Computed values

C15 TaV₂ by PBEsol => conventional cell volume 350.7 Å³, number of atoms in the cell 24
Ca₃Cu₄Zn₄ (I-43m, #217) by r²SCAN => conventional cell volume (Z = 2) 415.8 Å³
Ag₃Tl₂BiO₆ (C2/m, #12) by PET-OMAD-S (machine-learned potential) => conventional cell volume (Z = 2) 401.5 Å³
Al₂TeSe (P3m1, #156) by LDA => conventional cell volume (8 atoms) 213.2 Å³
Mn₄MoN₅ (I4/m, #87) by r²SCAN => conventional cell volume 189.6 Å³, number of formula units Z 2
BeHgGeS4 (I-4) by PBEsol => conventional cell volume 286.0 Å³, number of formula units Z 2
AlRuF6 (R-3) by r²SCAN => conventional cell volume (hexagonal axes) 274.1 Å³, number of formula units Z 3
Au₄Ag₄Ge (I4/mmm, #139) by MACE-MPA-0 (machine-learned potential) => conventional cell volume 324.9 Å³, number of atoms in the cell 18, volume per atom 18.05 Å³
HfTi2Zn3 (P4/mmm) by PBEsol => conventional cell volume (Z = 1) 94.07 Å³
BaPdZn (P6₃/mmc, #194) by PBEsol => conventional cell volume 153.1 Å³, number of formula units Z 2, volume per atom 25.51 Å³
SrTlO3 (Pm-3m) by optB88-vdW => conventional cell volume (Z = 1) 80.05 Å³
Cu₃HfO₅ (P-1, #2) by r2SCAN+U => conventional cell volume 194.4 Å³, number of atoms in the cell 18, volume per atom 10.80 Å³